DFT results

Compound & Symmetry & Theory & Result \\
\hline
Ba2ZnF6 & I4/mmm & r2SCAN + SOC & spin splitting of the valence band 0.00 meV; valence-band linear Rashba/Dresselhaus spin-splitting coefficient 0.00 eV Å; conduction-electron spin splitting 0.00 meV; spin-splitting strength α in the conduction band 0.00 eV Å \\
Ba4EuPd3O12 & C2/m & r2SCAN meta-GGA & total magnetic moment per atom 0.25 Bohr magnetons per atom \\